Calculated properties

## VWN in P4/nmm, no. 129
GGA-PBEsol results
wavenumber of the lowest-lying optical phonon at the Brillouin zone centre (negative if imaginary): 94.57 1/cm

## delafossite copper aluminum oxide in R-3m, no. 166
GGA-PBEsol results
wavenumber of the lowest-lying optical phonon at the Brillouin zone centre (negative if imaginary): 153.7 1/cm
Tr(κ_L)/3 at 300 K: 60.30 W/mK
lattice contribution to the thermal conductivity normal to the c axis at 300 K: 54.50 W/mK
κ_ph ∥ c at 300 K: 71.91 W/mK
isotopically pure lattice thermal conductivity κ_pure at 300 K, averaged over x, y and z: 61.18 W/mK
measured: thermal conductivity = 3.5 W/(m K) (delafossite, 298 K, bulk material)

## CrB-type NbB in Cmcm
SevenNet-0 (machine-learned potential) results
wavenumber of the lowest-lying optical phonon at the Brillouin zone centre (negative if imaginary): 131.0 1/cm

## zirconium diselenide (ZrSe2) in P-3m1, no. 164, +2% [1-100] uniaxial strain, lateral dimensions fixed
LDA results
wavenumber of the lowest-lying optical phonon at the Brillouin zone centre (negative if imaginary): 105.3 1/cm